DFT results

Crystal  Symmetry  Case  Functional  Result  experiment
Zn2ZrSc  P4/mmm, no. 123  -  DFT-r2SCAN  lattice constant a 3.279 Å; lattice constant c 6.831 Å; density 6.035 g/cm³; mean distance to the nearest neighbour 2.866 Å; shortest distance between two atoms 2.853 Å  -
BaFeRhAs2  I-4m2  -  DFT-r2SCAN  lattice constant a 4.007 Å; lattice constant c 12.82 Å; density 7.197 g/cm³; mean distance to the nearest neighbour 2.586 Å; shortest distance between two atoms 2.375 Å  -
hexagonal chromium disilicide  -  Cd(Si), 4.17% Cd substitution  DFT-r2SCAN  lattice constant a 4.417 Å; lattice constant c 6.328 Å; mean distance from the doped site to its 10 nearest neighbours 2.595 Å; change in volume per atom 2.576 %  -
ZnAg2SiSSe3  Cm, no. 8  under biaxial strain of -1.2% in the (001) plane  DFT-r2SCAN  lattice constant a 10.71 Å; lattice constant b 8.141 Å; lattice constant c 8.500 Å; density 5.186 g/cm³; mean distance to the nearest neighbour 2.328 Å; shortest distance from Se to its first shell of neighbours 2.231 Å  -
AlGa5N5P  Cm, no. 8  -  DFT-r2SCAN  lattice constant a 12.14 Å; lattice constant b 3.277 Å; lattice constant c 7.803 Å  -
Cu2Ag2Co  I4/mmm, no. 139  under biaxial strain of +2% in the (001) plane  DFT-PBEsol  lattice constant a 2.780 Å; lattice constant c 17.30 Å; density 9.983 g/cm³; mean distance to the nearest neighbour 2.536 Å; shortest distance from Cu to its first shell of neighbours 2.441 Å; longest distance from Cu to its first shell of neighbours 2.896 Å  -
IrRbCsCl4Br2  I-4m2, no. 119  under biaxial strain of +3.6% in the (001) plane  DFT-r2SCAN  lattice constant a 7.711 Å; lattice constant c 9.382 Å; density 4.240 g/cm³; mean distance to the nearest neighbour 2.657 Å; shortest distance from Br to its first shell of neighbours 2.464 Å; longest distance from Br to its first shell of neighbours 2.464 Å  -
Au3CuNi8  P-6m2, no. 187  under 1.5 GPa  DFT-PBEsol  lattice constant a 4.161 Å; lattice constant c 9.874 Å; density 12.61 g/cm³; mean distance to the nearest neighbour 2.401 Å; shortest distance from Cu to its first shell of neighbours 2.348 Å; longest distance from Cu to its first shell of neighbours 2.679 Å  -
RbK2ReO4  I-4  -0.8% biaxial strain in the (001) plane  DFT-HSE06  lattice constant a 6.226 Å; lattice constant c 8.187 Å; density 4.331 g/cm³; mean distance to the nearest neighbour 2.156 Å; shortest distance from Re to its first shell of neighbours 1.807 Å; longest distance from Re to its first shell of neighbours 1.807 Å  -
WSe2  P-6m2  at 8 GPa  HSE06+D3  lattice constant a 3.188 Å; lattice constant c 6.637 Å; density 9.716 g/cm³; mean distance to the nearest neighbour 2.488 Å; shortest distance from Se to its first shell of neighbours 2.488 Å; longest distance from Se to its first shell of neighbours 2.488 Å  WSe2 (hexagonal, P63/mmc) at ambient pressure: density = 9 g/cm³
Ba2GeBi2  C2/m, no. 12  Rb(Ba) (10-fold site), substituted fraction x = 1/12  DFT-r2SCAN  lattice constant a 13.20 Å; lattice constant b 4.508 Å; lattice constant c 13.57 Å; mean distance from the doped site to its 10 nearest neighbours 3.843 Å; change in volume per atom 0.399 %  -
rock-salt scandium monosulfide  Fm-3m, no. 225  Hf(Sc), substituted fraction x = 1/16  DFT-r2SCAN  lattice constant a 5.205 Å; mean distance from the doped site to its 6 nearest neighbours 2.603 Å; change in volume per atom -0.287 %  -